Simulation summary

When Nd5Ni2Sb [I4/mcm] is calculated with r²SCAN, the formation energy is -0.50 eV per atom.
We ran r2SCAN+U on Sr3CaMn2FeO10 [I4mm] and found that its formation energy is -2.52 eV per atom.
We ran mBEEF on ZnAlPS [R3m] and found that its formation energy is -0.84 eV per atom.
When Al2In2SnO8 [C2/m] is calculated with PBEsol+D3, the formation energy is -2.17 eV per atom.
When Na2ZnF4 [Pbam] is calculated with r²SCAN, the formation energy is -2.83 eV per atom.
When Li2Ni3F8 [C2/m] is calculated with r2SCAN+U, the formation energy is -2.54 eV per atom.
When CoNiSi [Pnma] is calculated with r²SCAN, the formation energy is -0.42 eV per atom.
When NiPd14Ga [Amm2] is calculated with r²SCAN, the formation energy is -0.10 eV per atom.
When Li2CrCl4 [C2/m] is calculated with r²SCAN, the formation energy is -1.78 eV per atom.
When FeNi2Pt9 [P4/mmm] is calculated with r²SCAN, the formation energy is -0.16 eV per atom.
When Li2SrSe2 [P-3m1] is calculated with HSE06, the formation energy is -1.73 eV per atom.
We ran SCAN+rVV10 on CsNa2BiSe4 [I-42m] and found that its formation energy is -0.79 eV per atom.
We ran LAK on KNaPbHgCl6 [R3] and found that its formation energy is -1.57 eV per atom.
We ran r2SCAN+U on Sr6CaMn4O13 [P2_1] and found that its formation energy is -2.73 eV per atom.
We ran r2SCAN-L on AlSe [C2/m] (remark: doubtful: it includes the strain energy of another functional's geometry) and found that its formation energy is -0.76 eV per atom.
We ran r²SCAN on Rh6GeB3 [P2_1/m] and found that its formation energy is -0.37 eV per atom.
When Mn2Cu5Ni5 [Pmm2] (1 + 1 superlattice) is calculated with MACE-MPA-0 (machine-learned potential) (remark: not the ground state), the formation energy is 0.03 eV per atom.
We ran r2SCAN+D4 on PtBi6Te2 [P-3m1] and found that its formation energy is -0.09 eV per atom.
We ran LDA on Y2Co2In [P4/mbm] (remark: doubtful: it includes the strain energy of another functional's geometry) and found that its formation energy is -0.32 eV per atom.
When Rb2Au4Cd5 [Fmmm] is calculated with r²SCAN, the formation energy is -0.23 eV per atom.
We ran r2SCAN+rVV10 on Zn3SnSe5 [Pm] and found that its formation energy is -0.68 eV per atom.
When Cs2PtHg [P-3m1] is calculated with r²SCAN, the formation energy is -0.25 eV per atom.
When Ti4RuPt [P4/mmm] is calculated with MACE-MPA-0 (machine-learned potential), the formation energy is -0.63 eV per atom.
When Co3OF5 [Pm] is calculated with r2SCAN+U, the formation energy is -2.09 eV per atom.